1. chalcopyrite TlAgSe2 in I-42d, No. 122: HSE06 formation enthalpy -0.27 eV atom⁻¹